- tetragonal strontium cobalt titanium oxide Sr2CoTiO6 [P4/mmm, no. 123]: r2SCAN+U saturation magnetisation μ_0M_s 0.30 T, spin polarization P at the Fermi energy 100 %